Computed values

Q: What does DFT (r2SCAN) give for Gd1 O9 Ta3 [P-1]?
A: The magnetic moment is 0.00 μ_B/atom.

Task: estimate the DFT (PBEsol) result for InGaP2 [Pmc21].
Answer: ΔH_f -0.29 eV atom⁻¹

Task: estimate the DFT (r2SCAN) result for Ag16 Cu8 P7 Pt1 Se32 [P1].
Answer: K_0 43 GPa

Task: estimate the r2SCAN+rVV10 result for Ca1 Sn2 Te4 [Cmcm].
Answer: density of states at the Fermi level 0.065 per eV per atom

Q: What does DFT (PBEsol) give for B1 Ge1 Li1 S4 [I-4]?
A: The V/N is 18.7 Å^3/atom.

Q: What does DFT (r2SCAN) give for LaIr2GaGe [P4/nmm]?
A: The 450 nm reflectance is 49 %, the 550 nm reflectance is 50 %, the 633 nm reflectance is 45 % and the 650 nm reflectance is 47 %.

Task: estimate the DFT (r2SCAN) result for Al4 Mn3 Rh1 [P2/m].
Answer: mean atoms-in-molecules (AIM) charge on Mn -0.61 e, mean atoms-in-molecules (AIM) charge on Rh -2.53 e and mean atoms-in-molecules (AIM) charge on Al 1.09 e

Q: What does DFT (r2SCAN) give for F on O's site next to a vacancy of O in Si2N2O [Cmc21] (remark: at or just beyond a band edge in HSE06)?
A: The (2-/3-) level relative to the valence band maximum is 6.00 eV.

Q: What does DFT (r2SCAN) give for As5 Li11 Ti1 [Cm]?
A: The shear elastic modulus is 30 GPa and the Young's modulus E is 70 GPa.

Task: estimate the PET-OMAD-S (machine-learned potential) result for In2 Pb1 Sn1 [I-4m2] (-2% uniaxial strain along [010]) (remark: doubtful: it relaxed to a cell whose proportions differ from the given one's by over 8%).
Answer: lowest optical-branch frequency at the BZ center (negative for an imaginary mode) 42.59 cm-1

Q: What does DFT (r2SCAN) give for Al1 O5 Ti1 Y1 [Pbam]?
A: The maximum phonon wavenumber is 909 cm-1, the first moment of the normalized phonon density of states is 413 cm-1, the Debye temperature θ_D from the average phonon frequency is 793 K, the maximum phonon gap is 0 cm-1, the zero-point energy is 76.8 meV/atom and the constant-volume specific heat (Cv, 298 K) is 0.585 J g⁻¹ K⁻¹.

Task: estimate the PET-OMat-S (machine-learned potential) result for Cr4 Ga1 [I4/m].
Answer: V/N 12.0 Å^3/atom

Task: estimate the DFT (r2SCAN) result for hexagonal La(OH)3.
Answer: non-SOC r2SCAN band gap 4.28 eV

Task: estimate the DFT (r2SCAN) result for K2 N4 W1 Zr1 [I-4].
Answer: energy above hull (E_hull) 0.0 meV/atom, cohesive energy E_c 5.30 eV atom⁻¹, volumetric mass density 4.56 g/cc and formation energy E_f calculated with spin–orbit coupling (SOC) -0.980 eV atom⁻¹

Q: What does PET-OMat-S (machine-learned potential) give for RbNaPb2Sb2 [P3m1]?
A: The isotropic shear modulus μ (Hill approximation) is 8.71 GPa, the Young's modulus E in the Hill approximation is 22.22 GPa, the elastic modulus C11 is 31.25 GPa, the elastic modulus C12 is 9.44 GPa, the elastic modulus C13 is 12.48 GPa and the elastic modulus C33 is 19.62 GPa.

Q: What does r2SCAN+rVV10 give for C6H6ClNO2S [Cc]?
A: The energy above hull (E_hull) is 291 meV/atom, the cohesive energy E_c is 4.69 eV atom⁻¹ and the volumetric mass density is 1.70 g/cc.